Formula	Space group	Functional	Remark	300 K electron mobility averaged over x, y and z [cm2/V·s]	Mobility of electrons within the basal plane at T = 300 K [cm2/V·s]	μn (∥ c, T = 300 K) [cm2/V·s]	Longitudinal electron mobility (parallel to stress, 300 K) [cm2/V·s]	Mean electron mobility transverse to the applied stress at 300 K [cm2/V·s]	p-type carrier mobility at 300 K (orientational average) [cm2/V·s]
GeSi	P4̄m2, tetragonal	PBEsol on HSE06 bands+SOC	doubtful	1028	1355	373.0	1355	864.0	1406